Experimental results

Researchers measured PrCo4B (P6/mmm, Z = 2) and found that its unit cell volume is 155.8 Å³.